Calculated properties

r²SCAN predicts that Ho3YN4 (space group Pm-3m) has a cell volume of 115.0 Å³ and a number of formula units Z of 1. PBEsol+D3 predicts that hexagonal NaF (space group P6<sub>3</sub>/mmc) has a cell volume of 59.08 Å³, a number of atoms in the cell of 4 and a volume per atom of 14.77 Å³.